Simulation summary

With r2SCAN, we obtain for monoclinic FNpO4P [No. 14] an absolute local spin moment on Np including SOC of 2.46 μB.
Calculations on monoclinic MnSe4Sn [No. 12] with r2SCAN+rVV10 yield an absolute local spin moment on Mn including SOC of 3.35 μB and a net spin magnetic moment including spin–orbit interaction of 2.96 μB per formula unit.